Calculated properties

Crystal  Symmetry  Functional  Result
monoclinic K₂TlPaSe₄  P2/m, monoclinic  r2SCAN+rVV10  density-of-states mass of conduction electrons 12 m₀; effective density of states at the conduction band edge at 300 K 1.1e+21 per cm³; energy difference between the first and second conduction bands 0.03 eV; m_h* 0.73 m₀; hole density-of-states effective mass 0.93 m₀; effective valence band density of states (300 K) 2.2e+19 per cm³
orthorhombic La₅MgCo₂  Immm, orthorhombic  DFT (r2SCAN)  worst-axis resistivity scaling figure of merit ρ_0 × λ 23.4 ×10⁻¹⁶ Ω m²